First-principles data

crystal & space group & system & method & remark & heat of solution ΔH$_{sol}$ from the pure element [eV] \\
\hline
MnFe$_{6}$Ga$_{6}$ & Immm & Si at infinite dilution & r2SCAN & it replaces Ga; with a chemical potential of -0.14 eV for the replaced atom & -0.28 \\
Ti$_{5}$MoN$_{6}$ & C2/m & Cu at infinite dilution & r2SCAN & it replaces Ti; with a chemical potential of -2.8 eV for the replaced atom & 1.40 \\
B$_{13}$C$_{2}$ & R$\bar{3}$m & Zr at infinite dilution & r2SCAN & it replaces B; with a chemical potential of -0.02 eV for the replaced atom & -1.74 \\
Nb$_{4}$Ni$_{2}$N & Fd$\bar{3}$m & Mn at infinite dilution & r2SCAN & it replaces Ni; with a chemical potential of -0.68 eV for the replaced atom & -0.11 \\
Ta$_{3}$Ni$_{20}$B$_{6}$ & Fm$\bar{3}$m & Si at infinite dilution & r2SCAN & it replaces Ta; with a chemical potential of -1.67 eV for the replaced atom & -1.12 \\
YMg$_{2}$Cu$_{9}$ & P6$_{3}$/mmc & Ir at infinite dilution & r2SCAN & it replaces Cu; with a chemical potential of -0.1 eV for the replaced atom & -0.68 \\
Nb$_{3}$B$_{4}$ & Immm & Al at infinite dilution & r2SCAN & it replaces Nb; with a chemical potential of -1.2 eV for the replaced atom & 0.71 \\
beta-Ta$_{2}$N & - & dilute yttrium at the tantalum position (Y$_\text{Ta}$) & r2SCAN & with a chemical potential of -0.39 eV for the replaced atom & 0.17 \\